{"formula": "LiNaS", "sg": "P2₁3", "xc": "DFT-r2SCAN", "magnetic moment per formula unit [μB]": 0.00}
{"formula": "Eu₂H₂Se", "sg": "P3̄m1", "xc": "DFT-PBE", "magnetic moment per formula unit [μB]": 14.0}
{"formula": "Fe₃Na₂Cl₈", "sg": "R3m", "xc": "DFT-PBE", "magnetic moment per formula unit [μB]": 0.00}
{"formula": "Ba3CaFeRuO9", "sg": "P3m1", "xc": "v2-sregTM", "remark": "another spin order may be lower", "magnetic moment per formula unit [μB]": 5.90}
{"formula": "SiNCl", "sg": "Pca2₁", "xc": "DFT-r2SCAN", "magnetic moment per formula unit [μB]": 0.00}
{"formula": "InCuGeSe₄", "sg": "I4̄", "xc": "r2SCAN+rVV10", "magnetic moment per formula unit [μB]": 0.00}
{"formula": "Hg₃Te₂IBr", "sg": "C2/m", "xc": "r2SCAN+rVV10", "magnetic moment per formula unit [μB]": 0.00}
{"formula": "RhGeTe", "sg": "Pbca", "xc": "DFT-r2SCAN", "magnetic moment per formula unit [μB]": 0.00}
{"formula": "Ni₂MnCoFe₆", "sg": "P4mm", "xc": "rSCAN", "remark": "another spin order may be lower", "magnetic moment per formula unit [μB]": 22.22}
{"formula": "Pd₃Co₄", "sg": "I4/mmm", "xc": "DFT-r2SCAN", "magnetic moment per formula unit [μB]": 8.45}
{"formula": "AlB8", "sg": "Pm", "xc": "DFT-r2SCAN", "magnetic moment per formula unit [μB]": 0.00}
{"formula": "MnRu3", "sg": "Pmmm", "xc": "DFT-PBE", "remark": "another spin order may be lower", "magnetic moment per formula unit [μB]": 1.60}
{"formula": "ScAsO3", "sg": "Pnma", "xc": "DFT-HSE06", "magnetic moment per formula unit [μB]": 0.00}
{"formula": "Be₄HgTe₅", "sg": "C2", "xc": "DFT-r2SCAN", "magnetic moment per formula unit [μB]": 0.00}
{"formula": "ZnNdSbO", "sg": "P4/nmm", "xc": "DFT-r2SCAN", "remark": "4f moments left out", "magnetic moment per formula unit [μB]": 0.00}
{"formula": "Er₂Sr₃O₆", "sg": "R3̄c", "xc": "DFT-HSE06", "remark": "4f moments left out", "magnetic moment per formula unit [μB]": 0.00}
{"formula": "AlV₃C", "sg": "Pm3̄m", "xc": "DFT-PBEsol", "remark": "the magnetic order is undecided", "magnetic moment per formula unit [μB]": 0.00}
{"formula": "CuTmTe₂", "sg": "P3m1", "xc": "r2SCAN+rVV10", "remark": "4f moments left out", "magnetic moment per formula unit [μB]": 0.00}
{"formula": "AlPtLa", "sg": "P6̄m2", "xc": "DFT-r2SCAN", "magnetic moment per formula unit [μB]": 0.00}
{"formula": "VIn₃F₆", "sg": "Pnnm", "xc": "r2SCAN+U", "magnetic moment per formula unit [μB]": 2.0}
{"formula": "PdGdKO₃", "sg": "C2/m", "xc": "DFT-r2SCAN", "magnetic moment per formula unit [μB]": 0.00}
{"formula": "Al₄Ti₈CN₃", "sg": "P3̄m1", "xc": "DFT-r2SCAN", "magnetic moment per formula unit [μB]": 0.00}
{"formula": "Zn₇Be₂As₆", "sg": "P1̄", "xc": "DFT-r2SCAN", "magnetic moment per formula unit [μB]": 0.00}
{"formula": "Eu₂HClF₂", "sg": "P3̄m1", "xc": "DFT-r2SCAN", "remark": "the magnetic order is undecided", "magnetic moment per formula unit [μB]": 14.00}
{"formula": "SbVS₄", "sg": "P6̄m2", "xc": "rVV10", "remark": "another spin order may be lower", "magnetic moment per formula unit [μB]": 0.91}
{"formula": "CuC₄N₆", "sg": "P4₂/mnm", "xc": "DFT-HSE06", "remark": "another spin order may be lower", "magnetic moment per formula unit [μB]": 1.00}
{"formula": "Rh₅V₄", "sg": "I4/mmm", "xc": "DFT-r2SCAN", "magnetic moment per formula unit [μB]": 0.00}
{"formula": "VCrLiF₆", "sg": "P3̄1c", "xc": "r2SCAN+rVV10", "magnetic moment per formula unit [μB]": 6.00}
{"formula": "bismuth trifluoride (BiF₃)", "sg": "Fm3̄m", "xc": "DFT-r2SCAN", "magnetic moment per formula unit [μB]": 0.00}
{"formula": "(C₄H₈O₄)Cl₂", "sg": "P1̄", "xc": "r2SCAN+D4", "magnetic moment per formula unit [μB]": 0.00}
{"formula": "LuCuGeSe4", "sg": "Imma", "xc": "r2SCAN+rVV10", "magnetic moment per formula unit [μB]": 0.00}
{"formula": "AgFeO₄", "sg": "I4̄", "xc": "r2SCAN+rVV10", "remark": "another spin order may be lower", "magnetic moment per formula unit [μB]": 1.10}